DFT results

Cr$_2$Co$_5$Ni (I4/mmm) was studied in r2SCAN+rVV10, where its conventional cell volume equals 174.6 Å³ and its number of atoms in the cell equals 16.
ScMgIr (I4mm) was studied in r2SCAN, where its conventional cell volume equals 110.6 Å³ and its number of formula units Z equals 2.
calcite-type FeBO$_3$ (R-3c) was studied in BLYP, where its conventional cell volume (hexagonal axes) equals 283.5 Å³ and its number of atoms in the cell equals 30.
Within revPBE, B2 RuGa (Pm-3m) is found to have a conventional cell volume of 28.16 Å³ and a number of atoms in the cell of 2.
B$_6$P$_2$AsSb$_3$ (P3m1) was studied in r2SCAN, where its conventional cell volume equals 182.4 Å³, its number of formula units Z equals 1 and its volume per atom equals 15.20 Å³.
Within PET-OMAD-S (machine-learned potential), CaY2Cu (P4/mmm) is found to have a conventional cell volume (Z = 1) of 109.6 Å³ and a volume per atom of 27.41 Å³.
Within PET-OMat-S (machine-learned potential), SrCaAu$_4$Al$_2$ (C2/m) is found to have a conventional cell volume of 743.4 Å³ and a number of formula units Z of 4.
A15 Zr$_3$Sn (Pm-3n) was studied in PBEsol, where its conventional cell volume equals 172.8 Å³, its number of atoms in the cell equals 8 and its volume per atom equals 21.60 Å³.
Within r2SCAN, TaCu$_2$Al (Cmmm) is found to have a conventional cell volume of 110.0 Å³, a number of atoms in the cell of 8 and a volume per atom of 13.74 Å³.
Gd$_3$HfO (P-4m2) was studied in HSE06, where its conventional cell volume equals 118.8 Å³ and its number of atoms in the cell equals 5.
Within BLYP, Sn4As3 (R-3m) is found to have a conventional cell volume (hexagonal axes, Z = 3) of 613.8 Å³.
Within r2SCAN+U, NiMnV$_2$O$_7$ (C2) is found to have a conventional cell volume (22 atoms) of 268.6 Å³.
TiTaNbC$_3$ (P-3m1) was studied in PBEsol, where its conventional cell volume (12 atoms) equals 127.7 Å³.
BaSr$_{11}$Al$_4$O$_{16}$F$_4$ (P422) was studied in r2SCAN, where its conventional cell volume equals 515.2 Å³, its number of formula units Z equals 1 and its volume per atom equals 14.31 Å³.
Within optPBE-vdW, TiZrS3Se (Pm) is found to have a conventional cell volume (6 atoms) of 135.9 Å³.
Within PBEsol, RhSn (P2$_1$3) is found to have a conventional cell volume of 135.0 Å³ and a number of formula units Z of 4.